| Formula | Symmetry | Functional | Cell volume [Å³] | Number of formula units Z |
|---|---|---|---|---|
| monoclinic Y4MnN5 | C2/m, no. 12 | DFT-r2SCAN | 1079 | 8 |